Computed values

Crystal, Space group, Method, Remark, Unit cell volume [Å³], Number of atoms in the cell
NiFe, C2/m, HSE, doubtful: it relaxed to a cell whose proportions differ from the given one's by over 8%, 47.70, 4